Calculated properties

Q: What does HSE06 + spin-orbit coupling give for an AlAs0.0625Sb0.9375/GaSb heterostructure on a (001) AlAs0.0625Sb0.9375 substrate?
A: The conduction band discontinuity ΔEc (positive if higher in GaSb) is -0.464 eV, the valence band discontinuity ΔEv (positive if higher in AlAs0.0625Sb0.9375) is -0.518 eV, the calculated band gap Eg of AlAs0.0625Sb0.9375 is 1.524 eV and the calculated band gap Eg of GaSb is 0.542 eV.

Q: What does HSE06 + spin-orbit coupling give for CB electrons in Ba2SnSbP (P21/m)?
A: The thermoelectric power at 600 K and a carrier density of 1e+18 cm⁻³ is -166 μV K⁻¹, the thermoelectric power at 600 K and a carrier density of 1e+19 cm⁻³ is -208 μV K⁻¹ and the thermoelectric power at 600 K and a carrier density of 1e+20 cm⁻³ is -91 μV K⁻¹.

Q: What does DFT (r2SCAN) give for NdScGe (I4/mmm)?
A: The average Bader charge of Nd is 1.26 e, the average Bader charge of Sc is 0.98 e and the average Bader charge of Ge is -2.24 e.

Q: What does DFT (r2SCAN) give for a (11-20)-oriented ZnBeS2 surface (R3m)?
A: The surface ionization potential is 6.35 eV.

Q: What does DFT (r2SCAN) give for NaCu2AcF8 (I422)?
A: The magnetization M is 0.00 μ_B/atom.

Q: What does hybrid DFT (HSE06) give for Ce replacing Sr (Ce_Sr) in Sr2CuO2Br (R-3m)?
A: The transition level ε(+2/+1) measured from the VBM is 0.40 eV, the transition level ε(+2/+1) measured down from the CBM is 3.78 eV, the transition level ε(+1/0) measured from the VBM is 3.42 eV and the transition level ε(+1/0) measured down from the CBM is 0.76 eV.

Task: estimate the DFT (r2SCAN) result for BaPtIn2 (Cmcm).
Answer: mean Ba Bader volume 27.9 Å³, mean Pt Bader volume 27.8 Å³ and mean In Bader volume 26.3 Å³

Task: estimate the DFT (r2SCAN) result for Ti2Mn2RhIrAl2 (P-4m2).
Answer: Vzz at the Al nucleus -0.26 ×10²¹ V/m², magnitude of e²qQ/h at the Al site 0.924 MHz and highest zero-field quadrupole resonance frequency of the Al nuclei 0.276 MHz

Task: estimate the r²SCAN+U result for BaMgMoF7 (P21/c).
Answer: energy above the convex hull 0.0 meV/atom and crystal density 4.71 g/cm3

Task: estimate the r²SCAN+U result for BiNiAtO6 (P-31c).
Answer: dNN(At–O) 2.01 angstrom, dNN(Ni–O) 2.05 angstrom and dNN(Bi–O) 2.36 angstrom

Q: What does r²SCAN with HSE06 band edges give for In replacing Cd (In_Cd) in Cu2CdSnSe2S2 (Fmm2)?
A: The transition level ε(+1/0) measured from the VBM is 0.85 eV and the transition level ε(+1/0) measured down from the CBM is 0.01 eV.

Q: What does DFT (r2SCAN) give for Sr4Cu3Si (Pmm2)?
A: The bulk modulus is 32 GPa.

Q: What does r²SCAN with HSE06 band edges give for S replacing Cl (S_Cl) in Hg2P3Cl (C2/c) (defect formation energy minimized over growth conditions)?
A: The ΔHf (EF = E_VBM + Eg/2) is 0.70 eV.

Task: estimate the r²SCAN+rVV10 and r²SCAN result for PtGeSe4 (C2/m).
Answer: hole Fröhlich parameter αh 0.430, polaronic binding energy of a hole 10 meV and average LO phonon energy 23 meV

Task: estimate the r²SCAN+rVV10 result for AgBi2SnS5 (Cmc21).
Answer: Ag 4d partial density of states at the Fermi level per eV per Ag atom 0.071, Bi 6s partial density of states at the Fermi level per eV per Bi atom 0.004, Bi 6p partial density of states at the Fermi level per eV per Bi atom 0.18, Sn 5s partial density of states at the Fermi level per eV per Sn atom 0.54, Sn 5p partial density of states at the Fermi level per eV per Sn atom 0.18 and S 3p partial density of states at the Fermi level per eV per S atom 0.23

Task: estimate the DFT (r2SCAN) result for glassy HfO2-Al2O3-ZrO2 (28.4 mol% ZrO2 and 23.5 mol% Al2O3, balance HfO2) (remark: a learned potential made the glass).
Answer: low-frequency dielectric constant 15.541

Q: What does DFT (r2SCAN) give for Ga7Sb5As2 (R3m) (at 4 GPa)?
A: The volume per atom is 25.5 A^3/atom.

Task: estimate the DFT (r2SCAN) result for glaserite-type Rb3Lu(PO4)2.
Answer: dNN(P–O) 1.52 angstrom, dNN(Lu–O) 2.20 angstrom and dNN(Rb–O) 2.72 angstrom

Q: What does hybrid DFT (HSE06) give for InFeB2O6 (R-3) (-1% uniaxial strain along [11-20]) (remark: not the ground state; without LO-TO splitting)?
A: The highest Γ-point phonon frequency is 1265 cm-1.

Q: What does DFT (r2SCAN) give for InAl3P2Sb2 (R3m) (+1.5% biaxial (0001) strain at constant perpendicular cell length) (remark: without LO-TO splitting)?
A: The highest Γ-point phonon frequency is 425 cm-1.

Task: estimate the r²SCAN+U result for Sr2UAmO6 (P21/c).
Answer: Vzz at the Sr nucleus -6.01 ×10²¹ V/m², strontium electric field gradient (EFG) asymmetry parameter 0.52, magnitude of e²qQ/h at the Sr site 44.3 MHz and highest zero-field quadrupole resonance frequency of the Sr nuclei 7.23 MHz

Task: estimate the DFT (r2SCAN) result for AgAl8 (I4/mmm).
Answer: bulk modulus 94 GPa

Task: estimate the r²SCAN+rVV10 result for glassy Se88Si12 (remark: a learned potential made the glass; this method failed its lab check; its conductivities tend to be low).
Answer: thermal conductivity at 100 K from Allen-Feldman theory 0.118 W/m·K, thermal conductivity at 150 K from Allen-Feldman theory 0.124 W/m·K, thermal conductivity at 200 K from Allen-Feldman theory 0.127 W/m·K, thermal conductivity at 250 K from Allen-Feldman theory 0.128 W/m·K, thermal conductivity at 400 K from Allen-Feldman theory 0.130 W/m·K and thermal conductivity at 500 K from Allen-Feldman theory 0.131 W/m·K

Task: estimate the DFT (r2SCAN) result for LaRhAuAl2 (P4/nmm).
Answer: CIELAB lightness 78, CIE 1976 a* coordinate 0.00, CIELAB b* 1 and metric chroma C*ab 1

Q: What does hybrid DFT (HSE06) give for MgZnS2 (Pmn21)?
A: The clamped-ion dielectric permittivity ε(∞) is 4.37, the refractive index n is 2.09, the Δn is 0.032, the normal-incidence reflectance below the band gap is 0.124 and the electronic polarisability is 10.7 Å³ per formula unit.

Q: What does DFT (r2SCAN) give for HfMnC (P-62m)?
A: The rigidity modulus is 179 GPa, the elastic modulus is 440 GPa, the Poisson's ratio σ is 0.23, the crystal density is 12.2 g/cm3, the bulk modulus is 271 GPa and the universal anisotropy index A^U is 0.07.

Q: What does vdW-DF3-opt1 give for Cu2Ga2SeTe3 (Amm2) (remark: doubtful: it includes the strain energy of another functional's geometry)?
A: The E_form is -0.21 eV/atom.

Task: estimate the DFT (r2SCAN) result for SrMnFeC2 (I-4m2).
Answer: mean Sr Bader volume 18.2 Å³, mean Mn Bader volume 9.9 Å³, mean Fe Bader volume 10.5 Å³ and mean C Bader volume 14.5 Å³

Q: What does SG4 give for Hg3STe2 (Cmc21)?
A: The volume per atom is 31.2 A^3/atom.

Q: What does r²SCAN+rVV10 give for C14H9CuNO5 (P21)?
A: The effective mass of electrons is 34.00 m_e.

Task: estimate the DFT (r2SCAN) result for Th3P4-type Th3Sb4.
Answer: lattice parameter a 9.465 angstrom
Experimentally, it has a = 9.37 Å (Th3P4 type).

Q: What does DFT (r2SCAN) give for a (102)-oriented AgMg2AlS4 surface (I-4)?
A: The γ_surf is 0.63 J m⁻².